Computed values

compound & space group & functional & magnetization M [μB/atom] \\
\hline
Mn5Rh6Sb & Immm, No. 71 & r2SCAN & 1.87 \\